r²SCAN run on Ca2YBiO6 (R3), at T = 600 K finished: lattice thermal conductivity = 3.8 W/(m K), isotopically pure lattice thermal conductivity = 3.8 W/(m K), lattice thermal conductivity in 100 nm grains = 2.8 W/(m K), lattice thermal diffusivity = 1.4 mm²/s, isochoric heat capacity = 2.75 MJ/(m³ K), heat capacity weighted anharmonic linewidth percent of frequency = 4.3
r2SCAN+rVV10 run on Ag2HgSnTe3S (Cm), at T = 300 K finished: lattice thermal conductivity (a) = 0.37 W/(m K), lattice thermal conductivity (b) = 0.40 W/(m K), lattice thermal conductivity (c) = 0.40 W/(m K)
r²SCAN run on SrGa2S4 (Fddd), at T = 300 K finished: lattice thermal conductivity (a) = 4.0 W/(m K), lattice thermal conductivity (b) = 3.3 W/(m K), lattice thermal conductivity (c) = 2.1 W/(m K)
r2SCAN+rVV10 run on ordered Mg0.5Zn0.5Te (P-4m2), at T = 300 K finished: lattice thermal conductivity = 12 W/(m K), isotopically pure lattice thermal conductivity = 12 W/(m K), lattice thermal conductivity in 100 nm grains = 4.9 W/(m K), lattice thermal diffusivity = 9.2 mm²/s, isochoric heat capacity = 1.28 MJ/(m³ K), heat capacity weighted anharmonic linewidth percent of frequency = 0.93
r2SCAN+U run on CaFeO2Cl (C2/m), at T = 300 K finished: lattice thermal conductivity = 5.0 W/(m K), isotopically pure lattice thermal conductivity = 5.1 W/(m K), lattice thermal conductivity in 100 nm grains = 3.7 W/(m K), lattice thermal diffusivity = 2.4 mm²/s, isochoric heat capacity = 2.11 MJ/(m³ K), heat capacity weighted anharmonic linewidth percent of frequency = 2.0
r²SCAN run on PrTaO4 (P21/c), at T = 600 K finished: lattice thermal conductivity = 1.9 W/(m K), isotopically pure lattice thermal conductivity = 1.9 W/(m K), lattice thermal conductivity in 100 nm grains = 1.7 W/(m K), lattice thermal diffusivity = 0.65 mm²/s, isochoric heat capacity = 2.86 MJ/(m³ K), heat capacity weighted anharmonic linewidth percent of frequency = 6.4
r2SCAN+rVV10 run on Rb2P2S6 (Immm), at T = 300 K finished: lattice thermal conductivity = 0.86 W/(m K), isotopically pure lattice thermal conductivity = 0.87 W/(m K), lattice thermal conductivity in 100 nm grains = 0.74 W/(m K), lattice thermal diffusivity = 0.64 mm²/s, isochoric heat capacity = 1.35 MJ/(m³ K), heat capacity weighted anharmonic linewidth percent of frequency = 4.8
r²SCAN run on RhSbS (P213), at T = 300 K finished: lattice thermal conductivity = 20 W/(m K), isotopically pure lattice thermal conductivity = 20 W/(m K), lattice thermal conductivity in 100 nm grains = 8.6 W/(m K), lattice thermal diffusivity = 9.8 mm²/s, isochoric heat capacity = 2.02 MJ/(m³ K), heat capacity weighted anharmonic linewidth percent of frequency = 0.31
r2SCAN+rVV10 run on HfSnS3 (Pnma), at T = 600 K finished: lattice thermal conductivity (b) = 2.1 W/(m K)
r2SCAN+U run on CoGeTeO6 (P-31c), at T = 300 K finished: lattice thermal conductivity (a) = 15 W/(m K), lattice thermal conductivity (b) = 15 W/(m K), lattice thermal conductivity (c) = 9.3 W/(m K)
r2SCAN+rVV10 run on Cs2HgO2 (I4/mmm), at 300 K finished: lattice thermal conductivity (a) = 1.3 W/(m K), lattice thermal conductivity (b) = 1.3 W/(m K), lattice thermal conductivity (c) = 2.3 W/(m K)
r²SCAN run on NdVO4 (I41/amd), at 600 K finished: lattice thermal conductivity (a) = 4.1 W/(m K), lattice thermal conductivity (b) = 4.1 W/(m K), lattice thermal conductivity (c) = 5.4 W/(m K)